First-principles data

| Compound | Theory | Result |
|---|---|---|
| P-6m2 tungsten mononitride (10-10)/Fm-3m titanium nitride (100) interface | r2SCAN+rVV10 | interface separation energy 1.39 J m⁻²; minimum interfacial distance 2.08 Å; Φ(WN) − Φ(TiN) 2.21 eV |
| Fm-3m Rb2O(111) on Fm-3m RbH(100), fit 2 | r2SCAN+rVV10 | interface separation energy 0.262 J m⁻²; minimum interfacial distance 2.86 Å; dipole potential step across the interface -0.581 eV |
| R-3m cadmium cyanamide (01-12)/P4<sub>2</sub>/mnm titanium dioxide (110) interface | r2SCAN+rVV10 | interface separation energy 0.626 J m⁻²; minimum interfacial distance 2.01 Å; dipole potential step across the interface -1.00 eV |
| Pnma YScO3(001) on Pnma Sb2S3(100) | r2SCAN+rVV10 | interface separation energy 0.48 J m⁻²; minimum interfacial distance 2.14 Å; dipole potential step across the interface -0.50 eV |
| film of cadmium(0001) on Ti-terminated Ti<sub>2</sub>SC(0001) | r2SCAN+rVV10 | work of interfacial separation per unit area 2.67 J m⁻²; work of adhesion (lesser of the work of separation and twice the metal surface energy) 0.919 J m⁻²; wetting angle 0 deg; equilibrium interface separation d<sub>eq</sub> 2.51 Å |
| I4/mmm molybdenum disilicide (101)/P6<sub>3</sub>/mmc palladium monotelluride (10-10) interface | r2SCAN+rVV10 | interface separation energy 1.85 J m⁻²; minimum interfacial distance 2.35 Å; Φ(MoSi<sub>2</sub>) − Φ(PdTe) 0.17 eV |
| Ibam Ba<sub>2</sub>ZnSb<sub>2</sub>(110)/I-42d copper aluminum diselenide (101) interface | r2SCAN+rVV10 | interface separation energy 0.713 J m⁻²; minimum interfacial distance 2.47 Å; dipole potential step across the interface -1.51 eV |
| P63/mmc Hf(0001) on Cmcm BaPd(010) | r2SCAN+rVV10 | interface separation energy 1.86 J m⁻²; minimum interfacial distance 2.60 Å; Φ(Hf) − Φ(BaPd) 2.49 eV |